Calculated properties

With vdW-DF2, we obtain for Ca4ZnCdAs4 in Cm a conventional cell volume of 535.6 Å³ and a number of atoms in the cell of 20. Calculations on TiSi5N8 in P-6 with DFT-r2SCAN yield a conventional cell volume of 447.7 Å³, a number of atoms in the cell of 42 and a volume per atom of 10.66 Å³. With HSEsol, we obtain for FeZrTe in F-43m a conventional cell volume of 211.8 Å³ and a number of atoms in the cell of 12. Calculations on stannite Ag2CdSnS4 with DFT-r2SCAN yield a conventional cell volume of 392.9 Å³ and a number of atoms in the cell of 16. With SevenNet-0+D3(BJ) (machine-learned potential), we obtain for NaInSi2O6 in C2/c a conventional cell volume of 471.9 Å³ and a number of formula units Z of 4. Calculations on ZrWO4 in Imm2 with DFT-r2SCAN yield a conventional cell volume (Z = 8) of 578.4 Å³. With r²SCANh, we obtain for LaWN3 in R3c a conventional cell volume (hexagonal axes) of 387.3 Å³, a number of atoms in the cell of 30 and a volume per atom of 12.91 Å³. Calculations on Sc5Mn4Cu in P4/mmm with DFT-PBEsol yield a conventional cell volume (Z = 1) of 160.6 Å³. With SOGGA, we obtain for Ni3Cd4 in I4/mmm a conventional cell volume of 211.7 Å³ and a number of atoms in the cell of 14. With DFT-r2SCAN, we obtain for Cs3PO2S2 in Pnma a conventional cell volume of 939.8 Å³, a number of atoms in the cell of 32 and a volume per atom of 29.37 Å³. Calculations on Nb2V2O5 in C2/m with r²SCAN+U yield a conventional cell volume (Z = 8) of 804.2 Å³ and a volume per atom of 11.17 Å³. With r²SCAN+rVV10, we obtain for Pr2O2S in I4/mmm a conventional cell volume (10 atoms) of 190.9 Å³.